Computed values

Compound & Symmetry & System & Theory & Result \\
\hline
HfGaBiO$_5$ & C2/c & - & DFT (r2SCAN) & bulk modulus of elasticity 109 GPa \\
PtNa$_2$RbF$_8$ & P2/m & - & r2SCAN shifted to the HSE06 gap & calculated E$_{onset}$ − E$_g$ 0.06 eV; direct absorption onset at α = 10 μm⁻¹ 4.86 eV; linear absorption coefficient (direct transitions, 589 nm) 0.00 per μm; maximum theoretical PV efficiency for a 0.5-micrometer-thick absorber (direct absorption only) 5.1 % \\
ordered ZnTe$_{0.8}$Se$_{0.2}$ & C2 & - & DFT (r2SCAN) & enthalpy of formation -0.61 eV atom⁻¹ \\
Hg$_2$Au$_2$YMg & P$\bar{3}$m1 & fixed MgYAu$_2$Zn$_2$ cell & hybrid DFT (HSE06) & minimum optical phonon frequency ω$_{min}$ at the Γ point (imaginary modes negative) 38.14 cm^-1 \\
LuAlNb2O8 & Cm & - & SevenNet-l3i5 (machine-learned potential) & enthalpy of formation -2.87 eV atom⁻¹ \\
Mn$_5$Se$_8$ & P$\bar{3}$m1 & - & DFT (r2SCAN) & Fermi-level density of states 0.33 per eV per atom \\
AlAu$_4$Y$_5$ & P4/mmm & (101)-oriented surface, t$_{film}$ = 13.9 Å & hybrid DFT (HSE06) & calculated E$_{gap}$ 0.00 eV \\
Na$_2$AlO$_4$H$_4$Cl & P4/nmm & - & r2SCAN shifted to the HSE06 gap & refractive index in the long-wavelength limit 1.51; electronic part of the relative permittivity (ε$_{el}$) 2.27; refractive index n (λ = 589 nm) 1.52; birefringence Δn at long wavelengths 0.013; Δn at 589 nm 0.014; Abbe number 62 \\